Calculated properties

[PET-OMAD-S (machine-learned potential)] Zn3SnO (space group Pm-3m): cell volume V (Z = 1) = 76.53 Å³
[PET-OMat-S (machine-learned potential)] Zr8Co2CuNi (space group P422): volume of the conventional unit cell (12 atoms) = 222.7 Å³
[r²SCAN] Cu8As15TeO48 (space group C2): conventional cell volume = 1459 Å³, number of atoms in the cell = 144
[GGA-PBE] BiRuO3 (space group R3c): unit cell volume (hexagonal axes, Z = 6) = 370.3 Å³
[rev-vdW-DF2] SnGe2SSe5 (space group Cm): cell volume V = 425.8 Å³, number of formula units Z = 2
[PET-OMAD-S (machine-learned potential)] Mg2AlGeP (space group P21/m): conventional cell volume (10 atoms) = 197.2 Å³
[r2SCAN+rVV10] Cs2Cu2TiSe4 (space group P42/mcm): unit cell volume = 483.1 Å³, number of formula units Z = 2
[SevenNet-0 (machine-learned potential)] Ag (space group I4/mmm): unit cell volume = 36.19 Å³, number of atoms in the cell = 2
[BEEF-vdW] Ag2Ga2SSe3 (space group R3m): cell volume (hexagonal axes, 24 atoms) = 596.9 Å³, volume per atom = 24.87 Å³
[r²SCAN] La2Mg4NiRu (space group Amm2): unit cell volume (Z = 2) = 363.2 Å³
[r²SCAN] MnCoNi4 (space group Pmmm): volume of the unit cell = 66.30 Å³, number of atoms in the cell = 6
[EAM (force field)] FeCo3Pt2 (space group P2/m): volume of the unit cell = 72.79 Å³, number of formula units Z = 1
[GGA-PBEsol] Ti3Sn (space group Pmmn): unit cell volume = 139.0 Å³, number of formula units Z = 2
[r2SCAN+U+rVV10] NiAu2F8 (space group C2): cell volume (22 atoms) = 303.6 Å³
[r²SCAN] Pd13B2 (space group P-1): unit cell volume = 211.8 Å³, number of atoms in the cell = 15
[MACE-MPA-0 (machine-learned potential)] Mg12Co5Ni (space group C222): unit cell volume = 619.6 Å³, number of formula units Z = 2
[SevenNet-0+D3(BJ) (machine-learned potential)] WS2 (space group P63/mmc): cell volume V (6 atoms) = 104.2 Å³
[r²SCAN] CaLaInSn (space group F-43m): cell volume (16 atoms) = 476.3 Å³, volume per atom = 29.77 Å³
[HSE] Cu12Si5O16 (space group I23): unit cell volume = 1161 Å³, number of atoms in the cell = 66
[r²SCAN] SrYGaS4 (space group P21/m): unit-cell volume = 332.4 Å³, number of formula units Z = 2, volume per atom = 23.74 Å³
[r²SCAN] Ti5Nb (space group Amm2): unit cell volume = 210.6 Å³, number of atoms in the cell = 12
[PET-OMAD-S (machine-learned potential)] Ga2S3 (space group Imm2): cell volume V = 212.7 Å³, number of atoms in the cell = 10, volume per atom = 21.27 Å³
[r²SCAN] Pr6MoO12 (space group R-3): volume of the conventional unit cell (hexagonal axes, 57 atoms) = 889.8 Å³
[GGA-PBEsol] Sr2CdO3 (space group Immm): unit-cell volume (Z = 2) = 192.5 Å³
[rev-vdW-DF2] Rh9(NH3)2(AsS)9 (space group P21): cell volume (Z = 2) = 1005 Å³, volume per atom = 14.36 Å³
[GGA-PBEsol] LiNbN2 (space group R-3m): cell volume (hexagonal axes, 12 atoms) = 122.3 Å³, volume per atom = 10.19 Å³
[AFQMC] cubic calcium metagermanate perovskite (space group Pm-3m): unit cell volume = 52.03 Å³, number of formula units Z = 1
[GGA-PBE] CsCl-type potassium iodide: cell volume V = 81.31 Å³, number of atoms in the cell = 2
[r²SCAN] WMo (space group Amm2): unit cell volume = 189.3 Å³, number of atoms in the cell = 12, volume per atom = 15.77 Å³
[GGA-PBE] RhCu (space group P-6m2): unit cell volume (Z = 1) = 26.63 Å³, volume per atom = 13.31 Å³
[r²SCAN] LiMgPd2Al2 (space group P-3m1): volume of the unit cell = 87.72 Å³, number of formula units Z = 1, volume per atom = 14.62 Å³
[MACE-MPA-0 (machine-learned potential)] InAl3N2P2 (space group P3m1): cell volume (8 atoms) = 134.5 Å³, volume per atom = 16.82 Å³